Pm-3m KHgF3(110) on P21/c La2SiO5(010) by r2SCAN+rVV10 with HSE06 band edges → VBM of the film relative to the substrate 0.13 eV, CBM of the film relative to the substrate -3.95 eV
PbO(100) (Pbcm)/MoS$_2$(0001) (P6$_3$/mmc) junction by r2SCAN+rVV10 with HSE06 band edges → VBM of the film relative to the substrate -0.0545 eV, CBM of the film relative to the substrate 1.40 eV